DFT results

[r2SCAN] Na2Sr2Zn (I4/mmm): energy above the convex hull = 5 meV atom⁻¹, cohesive energy per atom = 1.52 eV per atom, electronic DOS g(EF) = 0.44 per eV per atom, band value of the electronic specific heat coefficient = 5.25 mJ/(mol K²), mass density = 2.54 g cm⁻³
[r2SCAN] Ba2Pd2Zn (Immm): energy above the convex hull = 41 meV atom⁻¹, cohesive energy per atom = 3.27 eV per atom, electronic DOS g(EF) = 0.69 per eV per atom, band value of the electronic specific heat coefficient = 8.15 mJ/(mol K²), mass density = 6.88 g cm⁻³
[r2SCAN] Zr3Te (I-4): energy above the convex hull = 0.0 meV atom⁻¹, cohesive energy per atom = 5.41 eV per atom, electronic DOS g(EF) = 0.70 per eV per atom, band value of the electronic specific heat coefficient = 6.64 mJ/(mol K²), mass density = 7.25 g cm⁻³, formation energy with SOC = -0.572 eV per atom
[r2SCAN] Sr2YPt4In3 (P-4m2): energy above the convex hull = 92 meV atom⁻¹, cohesive energy per atom = 4.63 eV per atom, electronic DOS g(EF) = 0.51 per eV per atom, band value of the electronic specific heat coefficient = 12.0 mJ/(mol K²), mass density = 9.53 g cm⁻³, formation energy with SOC = -0.835 eV per atom
[r2SCAN] Zr6FeAl2 (P-62m): energy above the convex hull = 40 meV atom⁻¹, cohesive energy per atom = 5.38 eV per atom, electronic DOS g(EF) = 0.98 per eV per atom, band value of the electronic specific heat coefficient = 20.79 mJ/(mol K²), mass density = 5.98 g cm⁻³
[r2SCAN] Nb14S5 (Pnma): energy above the convex hull = 0.0 meV atom⁻¹, cohesive energy per atom = 6.17 eV per atom, electronic DOS g(EF) = 0.50 per eV per atom, band value of the electronic specific heat coefficient = 22.4 mJ/(mol K²), mass density = 7.76 g cm⁻³
[r2SCAN] CoPt2 (I41/amd): energy above the convex hull = 24 meV atom⁻¹, cohesive energy per atom = 5.49 eV per atom, electronic DOS g(EF) = 0.80 per eV per atom, band value of the electronic specific heat coefficient = 5.70 mJ/(mol K²), mass density = 17.53 g cm⁻³, formation energy with SOC = -0.108 eV per atom
[r2SCAN] Rh5AuZn6 (Immm): energy above the convex hull = 0.0 meV atom⁻¹, cohesive energy per atom = 3.73 eV per atom, electronic DOS g(EF) = 0.37 per eV per atom, band value of the electronic specific heat coefficient = 10.6 mJ/(mol K²), mass density = 11.24 g cm⁻³, formation energy with SOC = -0.445 eV per atom
[r2SCAN] La3NiIr (C2/m): energy above the convex hull = 49 meV atom⁻¹, cohesive energy per atom = 5.18 eV per atom, electronic DOS g(EF) = 0.73 per eV per atom, band value of the electronic specific heat coefficient = 8.65 mJ/(mol K²), mass density = 7.57 g cm⁻³, formation energy with SOC = -0.452 eV per atom
[r²SCAN+rVV10] LaGaBi2 (P6/mmm): energy above the convex hull = 0.0 meV atom⁻¹, cohesive energy per atom = 3.78 eV per atom, electronic DOS g(EF) = 0.26 per eV per atom, band value of the electronic specific heat coefficient = 2.48 mJ/(mol K²), mass density = 8.90 g cm⁻³, formation energy with SOC = -0.688 eV per atom
[r2SCAN] RuRh8 (I4/mmm): energy above the convex hull = 0.0 meV atom⁻¹, cohesive energy per atom = 5.54 eV per atom, electronic DOS g(EF) = 1.03 per eV per atom, band value of the electronic specific heat coefficient = 21.78 mJ/(mol K²), mass density = 12.46 g cm⁻³
[r2SCAN] LaY3 (R-3m): energy above the convex hull = 23 meV atom⁻¹, cohesive energy per atom = 4.05 eV per atom, electronic DOS g(EF) = 1.04 per eV per atom, band value of the electronic specific heat coefficient = 9.80 mJ/(mol K²), mass density = 4.81 g cm⁻³